MACE-MPA-0 (machine-learned potential) gives rhombohedral SrFe2HfO6 (R3) a volume of the conventional unit cell (hexagonal axes, Z = 3) of 368.7 Å³.